GW (G₀W₀@r2SCAN) gives CaTi2O5 [C2] a calculated minimum vertical gap between the valence and conduction bands of 4.66 eV, a QP weight at the VBM of 0.73 and a QP weight at the CBM of 0.75.

DFT (r2SCAN) gives DyNi4Cd [F-43m] a PDOS(EF) of dysprosium 5d orbitals per eV per atom of Dy of 0.16, a PDOS(EF) of nickel 3d orbitals per eV per atom of Ni of 0.61 and a PDOS(EF) of cadmium 4d orbitals per eV per atom of Cd of 0.004.

DFT (r2SCAN) gives Y6N5 [C2/m] an ε″ (interband, 3 eV) of 4.6 and an ε″ (interband, 5 eV) of 4.2.

DFT (r2SCAN) gives CaAuGa [Imm2] a formation energy per atom of -0.8 eV/atom.

DFT (r2SCAN) predicts that BaRuRhGe2 [I-4m2] has an elastic constant C11 of 166 GPa, an elastic constant C12 of 67.0 GPa, an elastic constant C13 of 42.0 GPa, an elastic constant C33 of 69.1 GPa, an elastic constant C44 of 50.7 GPa and an elastic constant C66 of 74.0 GPa.

DFT (r2SCAN) gives Ba2CoN2 [I4/mmm] an average spin moment per Co atom including induced moments of 3 μB.

DFT (r2SCAN) predicts that MgZrZn [I4mm] has a ħω_p (intraband, unscreened) of 4.14 eV, an unscreened plasma energy (minimum over polarisation directions) of 2.26 eV, a lowest plasmon energy of 14.16 eV, a plasmonic quality factor −ε1/ε2 at 633 nm of 0.13, a solar absorptance at zero transmittance of 42 % and a daylight transmittance of a 10 nm film of 27 %.

DFT (r2SCAN) predicts that Ba3Zn2(BO3)3F [Pnma] has an effective mass of electrons of 0.53 m_0.

DFT (r2SCAN) gives La3Rh4Ge2 [C2/m] a closest Rh–Ge contact distance of 2.43 Å and a closest La–Rh contact distance of 3.00 Å.

r2SCAN+rVV10 gives HfTeS [C2/m] a volume per atom of 27 A^3/atom.

DFT (r2SCAN) gives Ga4SiO8 [C2/m] an energy above the ground-state hull of 65 meV per atom, an energy of cohesion of 5.22 eV/atom and a mass density of 5.32 g/cm3.

DFT (r2SCAN) gives Dy2CoSi2 [C2/m] an electric field gradient (EFG) Vzz at cobalt nuclei of -5.70 ×10²¹ V/m², a Co quadrupolar asymmetry parameter ηQ of 0.56, an absolute value of the nuclear quadrupole coupling constant of cobalt of 57.9 MHz and a maximum cobalt nuclear quadrupole resonance (NQR) frequency of 12.0 MHz.